Formula, Symmetry, Theory, Remark, Result
hafnium orthosilicate (HfSiO4), F-43m, DFT (r2SCAN), -, cell volume V 548.1 Å³; number of atoms in the cell 24
InGaAsSb, Pmm2, PBEsol+D3(BJ), -, cell volume V 112.2 Å³; number of atoms in the cell 4
niobium metal (Nb), Fddd, DFT (r2SCAN), -, cell volume V (8 atoms) 146.6 Å³
ZnMnO2 (zinc manganese oxide), I-42d, hybrid DFT (HSE06), -, cell volume V 200.8 Å³; number of formula units Z 4
IrCu6, P-1, r2SCAN+rVV10, -, cell volume V 82.78 Å³; number of atoms in the cell 7
Rb3MgAu10, P2/m, DFT (r2SCAN), -, cell volume V 336.0 Å³; number of formula units Z 1
KRb2Tl3I6 (potassium rubidium thallium iodide), C2/m, TPSS, -, cell volume V (Z = 2) 1160 Å³
Cr-Ni compound CrNi2, I4/mmm, DFT (PBEsol), -, cell volume V 63.18 Å³; number of formula units Z 2; volume per atom 10.53 Å³
In8P3Sb5, P3m1, BEEF-vdW, -, cell volume V 532.0 Å³; number of atoms in the cell 16; volume per atom 33.25 Å³
Bi3SbPO4Cl, P1, DFT (PBE), -, cell volume V (10 atoms) 191.7 Å³
CsSnI3, Pnma, DFT (r2SCAN), it relaxed far from the starting structure, cell volume V (Z = 4) 946.6 Å³
HfZr2NiSi4 (hafnium zirconium nickel silicide), Pm, DFT (PBEsol), -, cell volume V (8 atoms) 129.1 Å³
Ag2InAlSeS3, P1, PET-OMat-S (machine-learned potential), -, cell volume V (8 atoms) 193.9 Å³
InB3N3As, Pmm2, PBE+D3(BJ), -, cell volume V (8 atoms) 102.4 Å³
Cs2PbClF3, I4mm, r2SCAN+rVV10, -, cell volume V 384.6 Å³; number of atoms in the cell 14
CdSnTeO6, P312, r2SCAN+rVV10, -, cell volume V (Z = 1) 114.7 Å³
Al6N2P3As, P3m1, r2SCAN+SOC, -, cell volume V (Z = 1) 206.5 Å³
Pd-Cu-Ga compound Pd8Cu2Ga, C2/m, DFT (r2SCAN), -, cell volume V (22 atoms) 313.3 Å³
gallium(III) arsenide (GaAs), -, DFT (PBE), -, cell volume V 190.8 Å³; number of atoms in the cell 8
Na8VO6 (sodium vanadium oxide), P1, PBE+U, -, cell volume V (Z = 2) 451.5 Å³
LiBr, F-43m, DFT (PBEsol), -, cell volume V 195.8 Å³; number of atoms in the cell 8
Ba4BiTe2Br, I4/mmm, SCAN+rVV10, -, cell volume V 683.9 Å³; number of formula units Z 2
ZnPt(CN)4, P4/nmm, DFT (r2SCAN), -, cell volume V (20 atoms) 358.4 Å³
RbCs2TeF, P4/mmm, SevenNet-0 (machine-learned potential), -, cell volume V 196.3 Å³; number of formula units Z 1